Calculated properties

[DFT (PBEsol)] ordered CuIn0.5Ga0.5Se2 (I-4, #82): C33 = 31.54 GPa, C44 = 5.30 GPa, Poisson's ratio (Voigt–Reuss–Hill average) = 0.314, longitudinal sound speed in the polycrystalline material = 2.688 km s⁻¹, polycrystalline transverse sound velocity = 1.401 km s⁻¹, elastic Debye temperature θD = 161.4 K